Calculated properties

- B2Se7Tl2 (C2/c, monoclinic): r2SCAN+rVV10 root mean square displacement (RMSD) of Tl along the crystallographic a axis at 298 K 0.208 Å, b-axis RMS displacement of Tl at 298 K 0.189 Å, rms displacement of Tl along c at 298 K 0.177 Å, root mean square displacement (RMSD) of B along the crystallographic a axis at 298 K 0.146 Å, b-axis RMS displacement of B at 298 K 0.145 Å, rms displacement of B along c at 298 K 0.145 Å
- dibarium trisilicate (P21, monoclinic): r2SCAN meta-GGA root mean square displacement (RMSD) of Ba along the crystallographic a axis at 298 K 0.095 Å, b-axis RMS displacement of Ba at 298 K 0.097 Å, rms displacement of Ba along c at 298 K 0.089 Å, root mean square displacement (RMSD) of Si along the crystallographic a axis at 298 K 0.085 Å, b-axis RMS displacement of Si at 298 K 0.077 Å, rms displacement of Si along c at 298 K 0.079 Å
- InLa2O6Sc (P21/c, monoclinic): r2SCAN meta-GGA root mean square displacement (RMSD) of La along the crystallographic a axis at 298 K 0.074 Å, b-axis RMS displacement of La at 298 K 0.073 Å, rms displacement of La along c at 298 K 0.075 Å, root mean square displacement (RMSD) of Sc along the crystallographic a axis at 298 K 0.064 Å, b-axis RMS displacement of Sc at 298 K 0.064 Å, rms displacement of Sc along c at 298 K 0.064 Å
- NaBr·2H2O (P21/c): r2SCAN+rVV10 root mean square displacement (RMSD) of Na along the crystallographic a axis at 298 K 0.186 Å, b-axis RMS displacement of Na at 298 K 0.164 Å, rms displacement of Na along c at 298 K 0.168 Å, root mean square displacement (RMSD) of O along the crystallographic a axis at 298 K 0.184 Å, b-axis RMS displacement of O at 298 K 0.183 Å, rms displacement of O along c at 298 K 0.186 Å
- Ag2H12N4O4S (P-421c, tetragonal): r2SCAN+rVV10 rms displacement of H along c at 298 K 0.201 Å, square root of the mean-square displacement (MSD) of H along an axis normal to c at 298 K 0.212 Å, rms displacement of S along c at 298 K 0.110 Å, square root of the mean-square displacement (MSD) of S along an axis normal to c at 298 K 0.139 Å
- zinc hexafluoroantimonate (P-1, triclinic): r2SCAN+rVV10 root mean square displacement (RMSD) of F along the crystallographic a axis at 298 K 0.129 Å, b-axis RMS displacement of F at 298 K 0.128 Å, rms displacement of F along c at 298 K 0.133 Å
- Cr11K3S18 (C2/m, monoclinic): r2SCAN meta-GGA root mean square displacement (RMSD) of K along the crystallographic a axis at 298 K 0.158 Å, b-axis RMS displacement of K at 298 K 0.130 Å, rms displacement of K along c at 298 K 0.187 Å, root mean square displacement (RMSD) of Cr along the crystallographic a axis at 298 K 0.075 Å, b-axis RMS displacement of Cr at 298 K 0.071 Å, rms displacement of Cr along c at 298 K 0.079 Å
- AgPS2 (R-3, rhombohedral): r2SCAN meta-GGA rms displacement of Ag along c at 298 K 0.169 Å, square root of the mean-square displacement (MSD) of Ag along an axis normal to c at 298 K 0.160 Å, rms displacement of P along c at 298 K 0.127 Å, square root of the mean-square displacement (MSD) of P along an axis normal to c at 298 K 0.116 Å, rms displacement of S along c at 298 K 0.144 Å, square root of the mean-square displacement (MSD) of S along an axis normal to c at 298 K 0.114 Å